DFT results

Formula & Symmetry & Case & Functional & Direction-averaged in-plane stress σ$_{ip}$ (positive for tension) [GPa] & Energy relative to the unstrained structure [meV per atom] \\
\hline
Ti$_2$Hf$_2$SSe$_7$ & No. 156 & +2% biaxial strain in the (0001) plane & vdW-DF2 & 2.156 & 7.745 \\